DFT results

We ran r²SCAN+U on orthorhombic LiU₃O₈ (Amm2) (calculated at 300 K) and found that its median speed (heat carriers along the worst direction) is 1.9 km/s and its median lifetime (heat carriers along the worst direction) is 10 ps.
We ran r²SCAN+rVV10 with HSE06 band edges on P3221 SiO2(10-10) on F-43m AlP(110) and found that its valence offset (film less substrate) is -2.73 eV and its conduction offset (film less substrate) is 2.87 eV.
We ran DFT-r2SCAN on monoclinic Ca₃RhCu₃ (C2/m) and found that its energy of formation is -0.16 eV per atom.
When NaAuI6 (P-1) is calculated with DFT-PBEsol, the hole mass (harmonic mean over directions) is 0.325 m_e, the shear modulus (Hill average) is 4.12 GPa, the Young's modulus (Hill average) is 10.55 GPa, the Poisson's ratio (Hill average) is 0.281 and the longitudinal speed of sound in a polycrystal is 1.654 km/s.